Calculations on orthorhombic CuPtLa<sub>2</sub> (Amm2) (biaxial ε<sub>∥</sub> = -2.4%, (100) plane) with LAK yield an electronic DOS in a window of about ±0.2 eV centered on the Fermi energy of 0.854 states/eV per atom and a mean carrier speed at the Fermi energy of 4.074 10⁵ m/s.
With GGA-PBEsol, we obtain for the (010) surface of RuB (Immm) (9.8 Å film) an electronic DOS in a window of about ±0.2 eV centered on the Fermi energy of 0.510 states/eV per atom.
Calculations on hexagonal Zn<sub>5</sub>Ag (P-62m) with LDA yield an electronic DOS in a window of about ±0.2 eV centered on the Fermi energy of 0.140 states/eV per atom.
With r²SCAN, we obtain for the tetragonal Al<sub>3</sub>AuRu<sub>2</sub> (110) surface (P4/mmm) (4.3 Å slab) an electronic DOS in a window of about ±0.2 eV centered on the Fermi energy of 0.742 states/eV per atom.
Calculations on orthorhombic TiTaC<sub>2</sub> (Pmmn) with GAM yield an electronic DOS in a window of about ±0.2 eV centered on the Fermi energy of 0.298 states/eV per atom.
With GGA-PBEsol, we obtain for tetragonal IrSc<sub>2</sub>Mg (P4/mmm) an electronic DOS in a window of about ±0.2 eV centered on the Fermi energy of 0.616 states/eV per atom and a mean carrier speed at the Fermi energy of 3.910 10⁵ m/s.
Calculations on cubic GaAuLi<sub>2</sub> (F-43m) with LDA yield an electronic DOS in a window of about ±0.2 eV centered on the Fermi energy of 0.299 states/eV per atom and a mean carrier speed at the Fermi energy of 10.24 10⁵ m/s.
With SOGGA11, we obtain for cubic TiNaCs<sub>2</sub>Cl<sub>6</sub> (Fm-3m) (remark: doubtful: the average over energy may be far from the value at the Fermi level itself, and can even change the other way) an electronic DOS in a window of about ±0.2 eV centered on the Fermi energy of 0.828 states/eV per atom.
With GGA-PBEsol, we obtain for orthorhombic NiNaO<sub>2</sub> (Pmmn) an electronic DOS in a window of about ±0.2 eV centered on the Fermi energy of 0.295 states/eV per atom.
Calculations on CoPdNi4 (P3m1) (+1.2% uniaxial strain along [11-20]) with GGA-PBEsol yield an electronic DOS in a window of about ±0.2 eV centered on the Fermi energy of 1.413 states/eV per atom, a spin polarization P close to the Fermi level of -74.62 %, a maximum site-projected spin moment of 1.761 Bohr magnetons, a strain energy E<sub>s</sub> of 1.410 meV atom⁻¹ and a tension-positive uniaxial stress of 3.134 GPa.
Calculations on tetragonal Al<sub>4</sub>Au<sub>3</sub>Ba<sub>2</sub>As (P-4m2) with vdW-DF-cx yield an electronic DOS in a window of about ±0.2 eV centered on the Fermi energy of 0.562 states/eV per atom.
Calculations on tetragonal CuZr<sub>2</sub>As<sub>4</sub> (P-4m2) with GGA-PBEsol yield an electronic DOS in a window of about ±0.2 eV centered on the Fermi energy of 0.252 states/eV per atom, a Hill-averaged shear modulus G<sub>H</sub> of 56.72 GPa, a Young's modulus (Voigt–Reuss–Hill average) of 147.1 GPa, a C11 of 201.7 GPa, a C12 of 93.09 GPa and a C13 of 93.58 GPa.
With r2SCAN+SOC, we obtain for the (010) surface of WMo (Amm2) (8.9 Å film) (remark: doubtful) an electronic DOS in a window of about ±0.2 eV centered on the Fermi energy of 0.803 states/eV per atom.
Calculations on orthorhombic Sr<sub>3</sub>C (Cmme) (pressure: 1 GPa) with N12 yield an electronic DOS in a window of about ±0.2 eV centered on the Fermi energy of 1.027 states/eV per atom.
Calculations on B2 AlIr (biaxial ε<sub>∥</sub> = +1.5%, (111) plane) with GGA-PBEsol (remark: doubtful) yield an electronic DOS in a window of about ±0.2 eV centered on the Fermi energy of 0.345 states/eV per atom and a mean carrier speed at the Fermi energy of 3.844 10⁵ m/s.
With vdW-DF-cx, we obtain for tetragonal HgPd<sub>2</sub>Sc<sub>3</sub> (P4/mmm) (lattice parameters set to Sc<sub>3</sub>Cu<sub>2</sub>Hg values) (remark: doubtful) an electronic DOS in a window of about ±0.2 eV centered on the Fermi energy of 0.834 states/eV per atom.
Calculations on hexagonal Zn<sub>4</sub>YAl (P6/mmm) with HSE yield an electronic DOS in a window of about ±0.2 eV centered on the Fermi energy of 0.255 states/eV per atom, a Hill-averaged shear modulus G<sub>H</sub> of 35.27 GPa, a Young's modulus (Voigt–Reuss–Hill average) of 91.43 GPa, a C11 of 141.4 GPa, a C12 of 61.50 GPa and a C13 of 36.70 GPa.
Calculations on triclinic Al<sub>4</sub>Ag<sub>5</sub> (P-1) (uniaxial [001] strain of +0.75%) with r²SCAN yield an electronic DOS in a window of about ±0.2 eV centered on the Fermi energy of 0.203 states/eV per atom, a strain energy E<sub>s</sub> of 0.318 meV atom⁻¹ and a tension-positive uniaxial stress of 0.966 GPa.
Calculations on hexagonal SnAgNi<sub>2</sub> (P6<sub>3</sub>/mmc) with r²SCAN yield an electronic DOS in a window of about ±0.2 eV centered on the Fermi energy of 0.620 states/eV per atom.
With r²SCAN, we obtain for hexagonal Al<sub>3</sub>MnNi<sub>2</sub>Y<sub>3</sub> (P-62m) an electronic DOS in a window of about ±0.2 eV centered on the Fermi energy of 0.648 states/eV per atom, a spin polarization P close to the Fermi level of 15.20 % and a maximum site-projected spin moment of 3.424 Bohr magnetons.
Calculations on the NbO-type WN (110) surface (9.6 Å slab) with rMS-RPBEl yield an electronic DOS in a window of about ±0.2 eV centered on the Fermi energy of 0.412 states/eV per atom.
Calculations on Zr2PdSb3 (P-4m2) with WC yield an electronic DOS in a window of about ±0.2 eV centered on the Fermi energy of 0.548 states/eV per atom.
With OFR2, we obtain for tetragonal InFeSc<sub>2</sub> (P4/mmm) an electronic DOS in a window of about ±0.2 eV centered on the Fermi energy of 0.365 states/eV per atom and a mean carrier speed at the Fermi energy of 4.637 10⁵ m/s.
With r²SCAN, we obtain for tetragonal TiYS (P4/nmm) an electronic DOS in a window of about ±0.2 eV centered on the Fermi energy of 0.426 states/eV per atom, a spin polarization P close to the Fermi level of -19.40 % and a maximum site-projected spin moment of 0.723 Bohr magnetons.
With r²SCAN, we obtain for Ti2Al (I4/mmm) an electronic DOS in a window of about ±0.2 eV centered on the Fermi energy of 0.563 states/eV per atom, a mean carrier speed at the Fermi energy of 3.563 10⁵ m/s, a ħω_p (directional average) of 3.632 eV, a Drude ħω_p (ab-plane component) of 4.279 eV, a c-axis Drude plasma frequency of 1.716 eV and a direction-averaged ρλ of 15.75 10⁻¹⁶ Ω m².
Calculations on orthorhombic LiCuPt<sub>2</sub> (Pmmm) with WC yield an electronic DOS in a window of about ±0.2 eV centered on the Fermi energy of 0.716 states/eV per atom and a mean carrier speed at the Fermi energy of 4.190 10⁵ m/s.
Calculations on rhombohedral Cu<sub>2</sub>Te<sub>2</sub>Se (R-3m) with r²SCAN yield an electronic DOS in a window of about ±0.2 eV centered on the Fermi energy of 0.550 states/eV per atom, a Hill-averaged shear modulus G<sub>H</sub> of 12.60 GPa, a Young's modulus (Voigt–Reuss–Hill average) of 35.61 GPa, a Poisson's ratio (Voigt–Reuss–Hill average) of 0.413, a polycrystalline longitudinal sound velocity of 3.509 km s⁻¹ and a shear sound speed (polycrystalline) of 1.350 km s⁻¹.
With GGA-PBEsol, we obtain for monoclinic Al<sub>3</sub>InN<sub>3</sub>As (Cm) an electronic DOS in a window of about ±0.2 eV centered on the Fermi energy of 0.178 states/eV per atom.
Calculations on orthorhombic ordered TaW<sub>0.5</sub>Mo<sub>0.5</sub>N<sub>2</sub> (Amm2) with GGA-PBEsol yield an electronic DOS in a window of about ±0.2 eV centered on the Fermi energy of 0.396 states/eV per atom, a Hill-averaged shear modulus G<sub>H</sub> of 209.7 GPa, a Young's modulus (Voigt–Reuss–Hill average) of 530.1 GPa, a Poisson's ratio (Voigt–Reuss–Hill average) of 0.264, a polycrystalline longitudinal sound velocity of 6.820 km s⁻¹ and a shear sound speed (polycrystalline) of 3.862 km s⁻¹.
Calculations on rhombohedral ZnCuLa<sub>2</sub> (R3m) with rVV10 yield an electronic DOS in a window of about ±0.2 eV centered on the Fermi energy of 1.104 states/eV per atom, a mean carrier speed at the Fermi energy of 2.779 10⁵ m/s, a Hill-averaged shear modulus G<sub>H</sub> of 19.03 GPa, a Young's modulus (Voigt–Reuss–Hill average) of 47.25 GPa, a C11 of 79.08 GPa and a C12 of 24.80 GPa.
With optB88-vdW, we obtain for tetragonal GaAgZn<sub>2</sub>Sr (I4mm) (lattice parameters set to SrZn<sub>2</sub>InGa values) an electronic DOS in a window of about ±0.2 eV centered on the Fermi energy of 0.524 states/eV per atom.
Calculations on monoclinic Ag<sub>4</sub>Au<sub>2</sub>PtNi (Pm) (biaxial ε<sub>∥</sub> = -1.5%, (001) plane) with GGA-PBEsol yield an electronic DOS in a window of about ±0.2 eV centered on the Fermi energy of 0.461 states/eV per atom, a strain energy E<sub>s</sub> of 6.511 meV atom⁻¹ and a mean in-plane stress σ<sub>∥</sub> (positive = tensile) of -4.598 GPa.